Simulation summary

Ca2ZrIr3 (P63/mmc) was studied in PBEsol + spin-orbit coupling, where its plasma energy (a) equals 2.8 eV and its plasma energy (c) equals 2.3 eV. Within r²SCAN, cubic TiAl3 is found to have a plasma energy of 6.0 eV, a root mean square Fermi speed of 0.64 ×10⁶ m/s, a coupling weighted logarithmic mean phonon energy of 29 meV, a coupling weighted root mean square phonon energy of 31 meV, a lambda times mean square phonon energy of 320 meV² and a phonon energy below which half of lambda lies of 30 meV. Pr3Zn11 (Immm) was studied in r²SCAN, where its plasma energy equals 3.3 eV, its root mean square Fermi speed equals 0.44 ×10⁶ m/s, its states of both spins at Fermi level equals 0.41 per eV per atom, its electron phonon coupling lambda equals 0.58, its transport electron phonon coupling equals 0.61 and its phonon energy below which half of the transport coupling lies equals 10 meV. Zr2Ga (I4/mcm) was studied in r²SCAN, where its plasma energy (a) equals 3.6 eV and its plasma energy (c) equals 5.0 eV. Within r²SCAN, TiCu2P2 (P-3m1) is found to have a plasma energy of 2.5 eV, a root mean square Fermi speed of 0.44 ×10⁶ m/s, a states of both spins at Fermi level of 0.18 per eV per atom, an electron phonon coupling lambda of 0.13, a transport electron phonon coupling of 0.17 and a phonon energy below which half of the transport coupling lies of 21 meV. Within r²SCAN, Ca2Pt3CuSi4 (P-4m2) is found to have a plasma energy of 4.9 eV, a root mean square Fermi speed of 0.65 ×10⁶ m/s, a states of both spins at Fermi level of 0.37 per eV per atom, an electron phonon coupling lambda of 0.55, a transport electron phonon coupling of 0.59 and a phonon energy below which half of the transport coupling lies of 10 meV. Within r²SCAN, SrRh6As4 (P-6m2) is found to have a plasma energy of 3.1 eV, a root mean square Fermi speed of 0.36 ×10⁶ m/s, a states of both spins at Fermi level of 0.46 per eV per atom, an electron phonon coupling lambda of 0.45, a transport electron phonon coupling of 0.46 and a phonon energy below which half of the transport coupling lies of 16 meV. CaZnSn (P63mc) was studied in PBEsol + spin-orbit coupling, where its plasma energy equals 2.2 eV, its root mean square Fermi speed equals 0.59 ×10⁶ m/s, its coupling weighted logarithmic mean phonon energy equals 13 meV, its coupling weighted root mean square phonon energy equals 16 meV, its lambda times mean square phonon energy equals 27 meV² and its phonon energy below which half of lambda lies equals 13 meV. ordered NiGe0.75Si0.25 (P21/m) was studied in GGA-PBEsol, where its plasma energy equals 5.0 eV, its root mean square Fermi speed equals 0.67 ×10⁶ m/s, its coupling weighted logarithmic mean phonon energy equals 19 meV, its coupling weighted root mean square phonon energy equals 23 meV, its lambda times mean square phonon energy equals 110 meV² and its phonon energy below which half of lambda lies equals 19 meV. Y3Ir2In3 (P-62m) was studied in r²SCAN, where its plasma energy equals 3.9 eV, its root mean square Fermi speed equals 0.48 ×10⁶ m/s, its states of both spins at Fermi level equals 0.58 per eV per atom, its electron phonon coupling lambda equals 0.65, its transport electron phonon coupling equals 0.76 and its phonon energy below which half of the transport coupling lies equals 8.5 meV. MnGe (P6/mmm) was studied in GGA-PBEsol, where its plasma energy (carriers by spin, majority) equals 3.0 eV, its states at Fermi level (carriers by spin, majority) equals 0.45 per eV per atom, its electron phonon coupling lambda (carriers by spin, majority) equals 0.36, its transport electron phonon coupling (carriers by spin, majority) equals 0.27, its plasma energy (carriers by spin, minority) equals 1.9 eV and its states at Fermi level (carriers by spin, minority) equals 0.26 per eV per atom. Within r²SCAN, C14 ZrAl2 is found to have a plasma energy of 2.1 eV, a root mean square Fermi speed of 0.29 ×10⁶ m/s, a coupling weighted logarithmic mean phonon energy of 24 meV, a coupling weighted root mean square phonon energy of 26 meV, a lambda times mean square phonon energy of 96 meV² and a phonon energy below which half of lambda lies of 23 meV. Within r²SCAN, NdNiC2 (Amm2) is found to have a plasma energy of 3.2 eV, a root mean square Fermi speed of 0.36 ×10⁶ m/s, a states of both spins at Fermi level of 0.39 per eV per atom, an electron phonon coupling lambda of 0.62, a transport electron phonon coupling of 0.67 and a phonon energy below which half of the transport coupling lies of 33 meV. Within r²SCAN, YCu8In3 (R3m) is found to have a plasma energy of 3.7 eV, a root mean square Fermi speed of 0.66 ×10⁶ m/s, a states of both spins at Fermi level of 0.18 per eV per atom, an electron phonon coupling lambda of 0.17, a transport electron phonon coupling of 0.17 and a phonon energy below which half of the transport coupling lies of 12 meV. Within PBEsol + spin-orbit coupling, BaAuAl2 (Cmcm) is found to have a plasma energy of 3.8 eV, a root mean square Fermi speed of 0.56 ×10⁶ m/s, a states of both spins at Fermi level of 0.44 per eV per atom, an electron phonon coupling lambda of 0.38, a transport electron phonon coupling of 0.37 and a phonon energy below which half of the transport coupling lies of 12 meV. Within r²SCAN, HfAsS (Immm) is found to have a plasma energy of 1.9 eV, a root mean square Fermi speed of 0.41 ×10⁶ m/s, a states of both spins at Fermi level of 0.16 per eV per atom, an electron phonon coupling lambda of 0.31, a transport electron phonon coupling of 0.34 and a phonon energy below which half of the transport coupling lies of 13 meV. Within r²SCAN, Heusler Ni2ZrGa is found to have a plasma energy of 4.2 eV, a root mean square Fermi speed of 0.35 ×10⁶ m/s, a coupling weighted logarithmic mean phonon energy of 5.3 meV, a coupling weighted root mean square phonon energy of 9.3 meV, a lambda times mean square phonon energy of 150 meV² and a phonon energy below which half of lambda lies of 5.4 meV. Within r²SCAN, La3Mg3Pt2Cu (P-62m) is found to have a plasma energy of 3.5 eV, a root mean square Fermi speed of 0.41 ×10⁶ m/s, a states of both spins at Fermi level of 0.67 per eV per atom, an electron phonon coupling lambda of 0.48, a transport electron phonon coupling of 0.48 and a phonon energy below which half of the transport coupling lies of 9.6 meV. Within r²SCAN, Ni9Ge2S2 (I-4m2) is found to have a plasma energy (a) of 3.2 eV and a plasma energy (c) of 1.5 eV. Within r²SCAN, ZrOs (Pm-3m) is found to have a plasma energy of 4.8 eV, a root mean square Fermi speed of 0.93 ×10⁶ m/s, a states of both spins at Fermi level of 0.18 per eV per atom, an electron phonon coupling lambda of 0.11, a transport electron phonon coupling of 0.10 and a phonon energy below which half of the transport coupling lies of 20 meV. Ag3O (P-31m) was studied in r²SCAN, where its plasma energy equals 1.8 eV, its root mean square Fermi speed equals 0.35 ×10⁶ m/s, its states of both spins at Fermi level equals 0.15 per eV per atom, its electron phonon coupling lambda equals 0.14, its transport electron phonon coupling equals 0.17 and its phonon energy below which half of the transport coupling lies equals 14 meV. TbCuSb2 (P4/nmm) was studied in r²SCAN, where its plasma energy (a) equals 6.1 eV and its plasma energy (c) equals 2.2 eV. Nb7Ru (I4/mmm) was studied in r²SCAN, where its plasma energy equals 6.6 eV, its root mean square Fermi speed equals 0.59 ×10⁶ m/s, its coupling weighted logarithmic mean phonon energy equals 18 meV, its coupling weighted root mean square phonon energy equals 21 meV, its lambda times mean square phonon energy equals 210 meV² and its phonon energy below which half of lambda lies equals 20 meV. Fe2VSe4 (C2/m) was studied in GGA-PBEsol, where its plasma energy (carriers by spin, each) equals 1.2 eV, its states at Fermi level (carriers by spin, each) equals 0.42 per eV per atom, its electron phonon coupling lambda (carriers by spin, each) equals 0.78 and its transport electron phonon coupling (carriers by spin, each) equals 0.78.